First-principles data

r²SCAN+rVV10 gives Ga<sub>2</sub>GeTe<sub>4</sub> [I-4] (remark: without LO-TO splitting) a top zone-centre optical mode of 205 cm^-1.